First-principles data

Zr5Pb3Ge (zirconium lead germanide) [#193]
functional: r2SCAN
remark: metallic, and in good metals electrons carry most of the heat
bulk modulus divided by modulus of rigidity: 1.57
longitudinal acoustic velocity: 4.60 km s⁻¹
transverse acoustic velocity: 2.70 km s⁻¹
vm: 2.99 km s⁻¹
TD: 317 K
κL,min: 0.70 W/m·K

DyCr2Si2 (dysprosium chromium silicide) [#139]
functional: r2SCAN
remark: metallic, and in good metals electrons carry most of the heat
bulk modulus divided by modulus of rigidity: 1.45
longitudinal acoustic velocity: 5.57 km s⁻¹
transverse acoustic velocity: 3.34 km s⁻¹
vm: 3.69 km s⁻¹
TD: 429 K
κL,min: 1.0 W/m·K

Ag8ZnAl2 intermetallic [#12]
functional: r2SCAN
remark: metallic, and in good metals electrons carry most of the heat
bulk modulus divided by modulus of rigidity: 3.58
longitudinal acoustic velocity: 4.05 km s⁻¹
transverse acoustic velocity: 1.83 km s⁻¹
vm: 2.06 km s⁻¹
TD: 241 K
κL,min: 0.66 W/m·K

CaSi2O5 [#2]
functional: r2SCAN
bulk modulus divided by modulus of rigidity: 1.63
longitudinal acoustic velocity: 8.34 km s⁻¹
transverse acoustic velocity: 4.85 km s⁻¹
vm: 5.38 km s⁻¹
TD: 736 K
κL,min: 2.1 W/m·K

HfCoIrGa intermetallic [#216]
functional: r2SCAN
remark: metallic, and in good metals electrons carry most of the heat
bulk modulus divided by modulus of rigidity: 2.64
longitudinal acoustic velocity: 4.63 km s⁻¹
transverse acoustic velocity: 2.32 km s⁻¹
vm: 2.61 km s⁻¹
TD: 316 K
κL,min: 0.85 W/m·K

Ti7Br16 (titanium bromide) [#14]
functional: r2SCAN+U+rVV10
bulk modulus divided by modulus of rigidity: 1.66
longitudinal acoustic velocity: 2.93 km s⁻¹
transverse acoustic velocity: 1.69 km s⁻¹
vm: 1.88 km s⁻¹
TD: 186 K
κL,min: 0.39 W/m·K

Ba2InGa2Sb4 (barium indium gallium antimonide) [#12]
functional: r2SCAN+rVV10
remark: metallic, and in good metals electrons carry most of the heat
bulk modulus divided by modulus of rigidity: 1.76
longitudinal acoustic velocity: 3.29 km s⁻¹
transverse acoustic velocity: 1.87 km s⁻¹
vm: 2.08 km s⁻¹
TD: 197 K
κL,min: 0.40 W/m·K

Hf3RhIrCuAl3 [#174]
functional: r2SCAN
remark: metallic, and in good metals electrons carry most of the heat
bulk modulus divided by modulus of rigidity: 2.08
longitudinal acoustic velocity: 4.99 km s⁻¹
transverse acoustic velocity: 2.70 km s⁻¹
vm: 3.01 km s⁻¹
TD: 352 K
κL,min: 0.89 W/m·K

BaCuGe [P213]
functional: r2SCAN
remark: metallic, and in good metals electrons carry most of the heat
bulk modulus divided by modulus of rigidity: 2.30
longitudinal acoustic velocity: 3.68 km s⁻¹
transverse acoustic velocity: 1.93 km s⁻¹
vm: 2.16 km s⁻¹
TD: 219 K
κL,min: 0.49 W/m·K

Bi3MnO7 [Pm]
functional: r2SCAN+U
bulk modulus divided by modulus of rigidity: 1.85
longitudinal acoustic velocity: 4.28 km s⁻¹
transverse acoustic velocity: 2.40 km s⁻¹
vm: 2.67 km s⁻¹
TD: 331 K
κL,min: 0.87 W/m·K

TaV3Se8 (tantalum vanadium selenide) [#187]
functional: r2SCAN+rVV10
remark: metallic, and in good metals electrons carry most of the heat
bulk modulus divided by modulus of rigidity: 1.70
longitudinal acoustic velocity: 3.49 km s⁻¹
transverse acoustic velocity: 2.01 km s⁻¹
vm: 2.23 km s⁻¹
TD: 241 K
κL,min: 0.55 W/m·K

Y2Pt3ZnGe4 (yttrium platinum zinc germanide) [#115]
functional: r2SCAN
remark: metallic, and in good metals electrons carry most of the heat
bulk modulus divided by modulus of rigidity: 3.77
longitudinal acoustic velocity: 4.19 km s⁻¹
transverse acoustic velocity: 1.86 km s⁻¹
vm: 2.09 km s⁻¹
TD: 237 K
κL,min: 0.63 W/m·K

Ca4CoO6 (calcium cobalt oxide) [#167]
functional: r2SCAN+U
bulk modulus divided by modulus of rigidity: 1.79
longitudinal acoustic velocity: 7.42 km s⁻¹
transverse acoustic velocity: 4.20 km s⁻¹
vm: 4.67 km s⁻¹
TD: 606 K
κL,min: 1.7 W/m·K

LaPtO3 (lanthanum platinum oxide) [#12]
functional: r2SCAN
bulk modulus divided by modulus of rigidity: 3.73
longitudinal acoustic velocity: 4.89 km s⁻¹
transverse acoustic velocity: 2.17 km s⁻¹
vm: 2.45 km s⁻¹
TD: 306 K
κL,min: 0.90 W/m·K

Y2AgSb4 (yttrium silver antimonide) [#115]
functional: r2SCAN+rVV10
remark: metallic, and in good metals electrons carry most of the heat
bulk modulus divided by modulus of rigidity: 2.33
longitudinal acoustic velocity: 3.99 km s⁻¹
transverse acoustic velocity: 2.08 km s⁻¹
vm: 2.33 km s⁻¹
TD: 233 K
κL,min: 0.51 W/m·K

Fe2RhO6 (iron rhodium oxide) [#136]
functional: r2SCAN+U
remark: metallic, and in good metals electrons carry most of the heat
bulk modulus divided by modulus of rigidity: 2.29
longitudinal acoustic velocity: 7.53 km s⁻¹
transverse acoustic velocity: 3.96 km s⁻¹
vm: 4.42 km s⁻¹
TD: 608 K
κL,min: 1.8 W/m·K

La4AsSe3 [#65]
functional: r2SCAN+rVV10
remark: metallic, and in good metals electrons carry most of the heat
bulk modulus divided by modulus of rigidity: 1.87
longitudinal acoustic velocity: 4.48 km s⁻¹
transverse acoustic velocity: 2.51 km s⁻¹
vm: 2.79 km s⁻¹
TD: 272 K
κL,min: 0.57 W/m·K

inverse spinel Co2TiO4 [#74]
functional: r2SCAN+U
bulk modulus divided by modulus of rigidity: 2.81
longitudinal acoustic velocity: 7.16 km s⁻¹
transverse acoustic velocity: 3.52 km s⁻¹
vm: 3.95 km s⁻¹
TD: 532 K
κL,min: 1.6 W/m·K
experimental value: Co2TiO4 (spinel, Fd-3m): longitudinal speed of sound = 6.97 km/s (polycrystal), transverse speed of sound = 3.56 km/s (polycrystal)

BiScRuO6 (bismuth scandium ruthenium oxide) [#163]
functional: r2SCAN
remark: metallic, and in good metals electrons carry most of the heat
bulk modulus divided by modulus of rigidity: 1.70
longitudinal acoustic velocity: 5.72 km s⁻¹
transverse acoustic velocity: 3.29 km s⁻¹
vm: 3.65 km s⁻¹
TD: 468 K
κL,min: 1.3 W/m·K

Eu2Re6S11 (europium rhenium sulfide) [#167]
functional: r2SCAN
bulk modulus divided by modulus of rigidity: 1.94
longitudinal acoustic velocity: 3.70 km s⁻¹
transverse acoustic velocity: 2.05 km s⁻¹
vm: 2.28 km s⁻¹
TD: 251 K
κL,min: 0.59 W/m·K

Pd8Se (palladium selenide) [#139]
functional: r2SCAN
remark: metallic, and in good metals electrons carry most of the heat
bulk modulus divided by modulus of rigidity: 7.70
longitudinal acoustic velocity: 4.21 km s⁻¹
transverse acoustic velocity: 1.40 km s⁻¹
vm: 1.59 km s⁻¹
TD: 191 K
κL,min: 0.64 W/m·K

LiPt2 [Fd-3m]
functional: r2SCAN
remark: metallic, and in good metals electrons carry most of the heat
bulk modulus divided by modulus of rigidity: 2.00
longitudinal acoustic velocity: 4.36 km s⁻¹
transverse acoustic velocity: 2.39 km s⁻¹
vm: 2.66 km s⁻¹
TD: 310 K
κL,min: 0.78 W/m·K

LuVO4 (lutetium vanadium oxide) [#63]
functional: r2SCAN
bulk modulus divided by modulus of rigidity: 1.90
longitudinal acoustic velocity: 4.94 km s⁻¹
transverse acoustic velocity: 2.75 km s⁻¹
vm: 3.06 km s⁻¹
TD: 376 K
κL,min: 0.99 W/m·K

AgVO3 (silver vanadium oxide) [#11]
functional: r2SCAN
bulk modulus divided by modulus of rigidity: 4.37
longitudinal acoustic velocity: 4.23 km s⁻¹
transverse acoustic velocity: 1.77 km s⁻¹
vm: 2.01 km s⁻¹
TD: 243 K
κL,min: 0.72 W/m·K

Hf3VP4 [P3m1]
functional: r2SCAN
remark: metallic, and in good metals electrons carry most of the heat
bulk modulus divided by modulus of rigidity: 1.46
longitudinal acoustic velocity: 5.48 km s⁻¹
transverse acoustic velocity: 3.28 km s⁻¹
vm: 3.63 km s⁻¹
TD: 418 K
κL,min: 1.0 W/m·K

Sr2Al7 intermetallic [#164]
functional: r2SCAN
remark: metallic, and in good metals electrons carry most of the heat
bulk modulus divided by modulus of rigidity: 1.49
longitudinal acoustic velocity: 5.91 km s⁻¹
transverse acoustic velocity: 3.52 km s⁻¹
vm: 3.90 km s⁻¹
TD: 415 K
κL,min: 0.92 W/m·K

CaAg4As2 (calcium silver arsenide) [#166]
functional: r2SCAN
remark: metallic, and in good metals electrons carry most of the heat
bulk modulus divided by modulus of rigidity: 3.46
longitudinal acoustic velocity: 3.59 km s⁻¹
transverse acoustic velocity: 1.64 km s⁻¹
vm: 1.85 km s⁻¹
TD: 203 K
κL,min: 0.52 W/m·K

Hg3CdTe4 (mercury cadmium telluride) [#215]
functional: r2SCAN+rVV10
bulk modulus divided by modulus of rigidity: 3.23
longitudinal acoustic velocity: 2.88 km s⁻¹
transverse acoustic velocity: 1.35 km s⁻¹
vm: 1.52 km s⁻¹
TD: 138 K
κL,min: 0.29 W/m·K

Sc2Zn3Ge3 (scandium zinc germanide) [#47]
functional: r2SCAN
remark: metallic, and in good metals electrons carry most of the heat
bulk modulus divided by modulus of rigidity: 2.25
longitudinal acoustic velocity: 4.72 km s⁻¹
transverse acoustic velocity: 2.50 km s⁻¹
vm: 2.79 km s⁻¹
TD: 325 K
κL,min: 0.83 W/m·K

Tl2Cu(CO3)2 [P21/c]
functional: r2SCAN
bulk modulus divided by modulus of rigidity: 1.73
longitudinal acoustic velocity: 2.77 km s⁻¹
transverse acoustic velocity: 1.58 km s⁻¹
vm: 1.76 km s⁻¹
TD: 215 K
κL,min: 0.56 W/m·K

C10H13ClO2 [#4]
functional: r2SCAN+rVV10
bulk modulus divided by modulus of rigidity: 2.72
longitudinal acoustic velocity: 3.57 km s⁻¹
transverse acoustic velocity: 1.77 km s⁻¹
vm: 1.99 km s⁻¹
TD: 285 K
κL,min: 0.92 W/m·K

InCr2S4 (indium chromium sulfide) [#227]
functional: r2SCAN
remark: metallic, and in good metals electrons carry most of the heat
bulk modulus divided by modulus of rigidity: 3.63
longitudinal acoustic velocity: 5.25 km s⁻¹
transverse acoustic velocity: 2.36 km s⁻¹
vm: 2.66 km s⁻¹
TD: 291 K
κL,min: 0.75 W/m·K